compound; symmetry; method; vibrational free energy (50 K) [meV/atom]; vibrational free energy (100 K) [meV/atom]; vibrational free energy (200 K) [meV/atom]; vibrational free energy (298 K) [meV/atom]; vibrational free energy (600 K) [meV/atom]; vibrational free energy (1000 K) [meV/atom]
AgAlGeO4; I-4; r2SCAN; 73; 70; 59; 40; -53; -229
KCuS; Pnma; r2SCAN+rVV10; 29; 23; 0.0; -35; -182; -437
GaNbO4; Pnc2; r2SCAN; 72; 71; 63; 49; -30; -189
Ba2YAlS5; Cmc21; r2SCAN+rVV10; 36; 32; 15; -13; -141; -368
LiYb2Cl5; C2/c; r2SCAN; 27; 22; 0.0; -34; -179; -432
CaY2Si2S8; Cc; r2SCAN; 45; 42; 26; 2; -114; -325
KLiTiF6; P312; r2SCAN; 52; 49; 36; 13; -94; -293
BaSrCu2Se2F2; P4mm; r2SCAN; 26; 20; -3; -38; -188; -447
(VO)2F4·3H2O; C2/c; r2SCAN+U+rVV10; 154; 153; 146; 133; 66; -69
BaAu2GeS4; C2221; r2SCAN; 32; 26; 3; -31; -176; -427
Ca4Bi6O13; Amm2; r2SCAN; 49; 46; 32; 8; -102; -306
Rb3MgH5; I4/mcm; r2SCAN; 81; 77; 60; 36; -70; -262
C14H10Li2O6; P21/c; r2SCAN+rVV10; 190; 189; 184; 176; 130; 29
olivine Er2ZnS4; -; r2SCAN; 34; 30; 12; -17; -147; -379
Fe2BP3O12; P63/m; r2SCAN+U; 100; 99; 93; 81; 13; -126
AgZnAsS3; Cc; r2SCAN; 33; 28; 8; -23; -160; -401
GdV6Sn6; P6/mmm; r2SCAN; 30; 26; 8; -22; -156; -394
InGeNbO6; P42nm; r2SCAN; 72; 71; 63; 49; -30; -189
Ba2AgAs; Fm-3m; r2SCAN+rVV10; 12; 2; -33; -81; -272; -586
Rh2O3(II)-type Fe2O3; Pbcn; r2SCAN+U; 67; 66; 59; 45; -35; -196
mitrofanovite Pt3Te4; -; r2SCAN+rVV10; 23; 17; -7; -43; -198; -462
Ba2MgSe3; Pnma; r2SCAN+rVV10; 23; 17; -8; -44; -200; -466
paradamite (Zn2(AsO4)(OH)); -; r2SCAN; 97; 95; 86; 70; -13; -173
Mg2TeS; I-42d; r2SCAN+rVV10; 37; 33; 15; -12; -139; -366